Calculated properties

Sc2CoPt3Si4 in No. 115 was studied in r2SCAN meta-GGA, where its stiffness coefficient c11 equals 209 GPa, its stiffness coefficient c12 equals 105 GPa, its stiffness coefficient c13 equals 146 GPa, its stiffness coefficient c33 equals 279 GPa, its stiffness coefficient c44 equals 66.0 GPa and its stiffness coefficient c66 equals 81.9 GPa. AgCuPSe4 in No. 82 (T = 300 K) was studied in r2SCAN+rVV10 (remark: metallic, and in good metals electrons carry most of the heat; the lattice part leaves out scattering by electrons, so may be too high), where its lattice thermal conductivity κ_L of an individual 100 nm crystallite along the a axis equals 0.71 W m⁻¹ K⁻¹, its lattice thermal conductivity along the b axis within a single 100 nm grain equals 0.71 W m⁻¹ K⁻¹ and its lattice contribution to the thermal conductivity along c within one grain of size 100 nm equals 0.62 W m⁻¹ K⁻¹. Hg5TeSe4 in No. 156 was studied in r2SCAN+rVV10, where its density of states at the Fermi energy including spin-orbit interaction equals 0.02 per eV per atom. Holes in C16H16I2O14Zn2 in No. 5 was studied in HSE06 + spin-orbit coupling (remark: The holes are so heavy that they may hop rather than move in bands, which the calculation assumes), where its thermoelectric power at 600 K and a carrier density of 1e+18 cm⁻³ equals 701 μV K⁻¹, its thermoelectric power at 600 K and a carrier density of 1e+19 cm⁻³ equals 502 μV K⁻¹, its thermoelectric power at 600 K and a carrier density of 1e+20 cm⁻³ equals 303 μV K⁻¹ and its thermoelectric power at 600 K and a carrier density of 1e+21 cm⁻³ equals 89 μV K⁻¹. Within r2SCAN meta-GGA, NdPdZn in No. 189 is found to have a g(E_F) of 0.63 per eV per atom. Within DFT-LDA, InBiTe2 in No. 160 is found to have an elastic stiffness c44 of 22.64 GPa, a Poisson's ratio ν_H in the Hill approximation of 0.287, a polycrystalline P-wave velocity of 2.772 km/s, a transverse acoustic velocity v_T in polycrystalline form of 1.514 km/s and a θ_D from the mean sound velocity of 157.8 K. Within r2SCAN meta-GGA, A15 V3Ir in No. 223 is found to have a maximum phonon energy of 43 meV. Pu2VCl8 in C2/m was studied in HSE06 hybrid DFT, where its theoretical E_g (direct) equals 2.16 eV. Within HSE06 hybrid DFT, Cm2S3 in No. 62 is found to have a theoretical bandgap of 1.32 eV. La4SnGeN in No. 63 was studied in r2SCAN meta-GGA, where its principal component of the electric field gradient at the tin site equals -5.49 ×10²¹ V/m², its Sn quadrupolar asymmetry parameter η_Q equals 0.54, its principal component of the electric field gradient at the germanium site equals -5.52 ×10²¹ V/m², its Ge quadrupolar asymmetry parameter η_Q equals 0.51, its Ge quadrupolar coupling magnitude equals 26.1 MHz and its highest nuclear quadrupole resonance frequency of germanium equals 4.26 MHz. Within r2SCAN+U shifted to the HSE06 gap, MgNiSi2O6 in No. 15 is found to have an index of refraction at 589 nm along a principal axis tilted 36° from a of 1.71, a n(589 nm) at 48° from c of 1.72 and a real part of the refractive index for E ∥ b at 589 nm of 1.73. ScBe5 in P6/mmm was studied in r2SCAN meta-GGA, where its unscreened Drude ħω_p equals 5.43 eV, its minimum unscreened plasma energy over polarizations equals 5.36 eV, its lowest plasmon energy ħω_pl equals 17.27 eV, its solar absorptance of an opaque sample equals 44 %, its visible light transmittance of a 10 nm film equals 33 % and its width of the hyperbolic region equals 0.00 eV. Within r2SCAN meta-GGA, Ba2MgF6 in No. 164 (T = 300 K) is found to have a median free path ℓ of the phonons that carry heat of 5.0 nm, a thermal-conductivity-weighted median phonon group velocity of 2.2 km/s and a median τ of heat-carrying phonons of 2.1 ps. Y2Co2Se5 in No. 44 was studied in r2SCAN+rVV10, where its maximum magnetic moment on an individual atom equals 2.27 μB, its saturation magnetisation μ_0M_s equals 0.00 T and its min(E_non-FM) − E_FM equals -170 meV per magnetic atom. An In-site vacancy in InAl3Sb4 in No. 215 was studied in r2SCAN+rVV10 with HSE06 band edges, where its number of unpaired electrons in the 0 charge state equals 3, its number of unpaired electrons in the -1 charge state equals 2, its number of unpaired electrons in the -2 charge state equals 1 and its number of unpaired electrons in the -3 charge state equals 0.00. Within r2SCAN+rVV10, Na2BiSnCl8 in No. 10 is found to have a VB1–VB2 splitting in the spin channel of the VBM of 1.33 eV. Within r2SCAN meta-GGA, Mg3Zr in No. 129 is found to have an electron occupation of the 4d subshell per zirconium atom of 3.3 and a centre of gravity of the occupied Zr 4d states with respect to the Fermi energy of -1.46 eV. Within r2SCAN meta-GGA, a (112) slab of scheelite-type SrMoO4 in No. 88 (O termination above O) is found to have an energy of occupied surface states above the valence band maximum of 0.22 eV and a mean tensile surface stress (τ_11 + τ_22)/2 of 0.4 N/m. Tl4MgNi4O12 in No. 1 was studied in r2SCAN+U, where its energy above hull (E_hull) equals 175 meV per atom, its volumetric mass density equals 8.54 g cm⁻³ and its formation energy per atom including spin-orbit coupling equals -0.994 eV per atom. Within r2SCAN meta-GGA, VW2Mo5 in I4/mmm is found to have a colour parameter L* of 80, a CIELAB a* of 2, a CIELAB yellow-blue coordinate b* of 1 and a CIELAB chroma C* of 2. C18H32N8O2 in No. 2 was studied in r2SCAN+rVV10, where its stiffness coefficient c44 equals 7.4 GPa, its stiffness coefficient c55 equals 9.7 GPa, its stiffness coefficient c66 equals 7.6 GPa, its stiffness coefficient c14 equals 0.7 GPa, its stiffness coefficient c15 equals 0.5 GPa and its stiffness coefficient c16 equals -3.8 GPa. Within r2SCAN+rVV10, a (001) slab of C5H4N2O5Pb in No. 14 (H (out of CHON) termination above CON (out of CHON), C3O, CO2N, H, PbH2O, PbH2O, H, CO2N, C3O, CHON, CHON and C3O) is found to have a surface formation energy of 0.34 J/m2. Within r2SCAN meta-GGA, ScZrZnIn in No. 47 is found to have a compression modulus of 88 GPa. Mn3Pd20P6 in No. 225 was studied in r2SCAN meta-GGA, where its mean phonon frequency ⟨ω⟩ for Mn atoms equals 114 cm^-1, its mean phonon frequency ⟨ω⟩ for Pd atoms equals 128 cm^-1 and its mean phonon frequency ⟨ω⟩ for P atoms equals 306 cm^-1.